| crystal | theory | remark | result |
|---|---|---|---|
| monolayer WSeTe stacked on monolayer In2Se3-oct | HSE06 with r2SCAN's spin-orbit shift | unreliable, as it has next to no gap | theoretical band gap of In2Se3-oct 1.504 eV; theoretical band gap of WSeTe 1.493 eV |
| monolayer MoTeS stacked on monolayer PdS2 | HSE06 with r2SCAN's spin-orbit shift | - | theoretical band gap of PdS2 2.21 eV; theoretical band gap of MoTeS 1.49 eV |
| PtTeS on MoSeTe | HSE06 with r2SCAN's spin-orbit shift | unreliable, as it has next to no gap | theoretical band gap of MoSeTe 1.59 eV; theoretical band gap of PtTeS 1.23 eV |
| monolayer SnS2 stacked on monolayer HfNBr | HSE06 with r2SCAN's spin-orbit shift | - | theoretical band gap of HfNBr 2.972 eV; theoretical band gap of SnS2 2.457 eV |
| monolayer MoSe2 stacked on monolayer PbFI | HSE06 with r2SCAN's spin-orbit shift | - | theoretical band gap of PbFI 2.774 eV; theoretical band gap of MoSe2 1.795 eV |
| monolayer HfSSe stacked on monolayer WTe2 | HSE06 with r2SCAN's spin-orbit shift | unreliable, as it has next to no gap | theoretical band gap of WTe2 1.139 eV; theoretical band gap of HfSSe 1.411 eV |
| monolayer Ca(OH)2 stacked on monolayer GeSe | HSE06 with r2SCAN's spin-orbit shift | - | theoretical band gap of GeSe 1.82 eV; theoretical band gap of Ca(OH)2 5.13 eV |
| monolayer arsenene stacked on monolayer InSe | HSE06 with r2SCAN's spin-orbit shift | - | theoretical band gap of InSe 2.388 eV; theoretical band gap of arsenene 2.117 eV |
| monolayer PbFI stacked on monolayer GeH | HSE06 with r2SCAN's spin-orbit shift | - | theoretical band gap of GeH 1.952 eV; theoretical band gap of PbFI 2.774 eV |
| monolayer WSeTe stacked on monolayer PtTe2 | HSE06 with r2SCAN's spin-orbit shift | - | theoretical band gap of PtTe2 0.646 eV; theoretical band gap of WSeTe 1.49 eV |
| monolayer WTe2 stacked on monolayer Mo0.25W0.75Te2 | HSE06 with r2SCAN's spin-orbit shift | - | theoretical band gap of Mo0.25W0.75Te2 1.223 eV; theoretical band gap of WTe2 1.139 eV |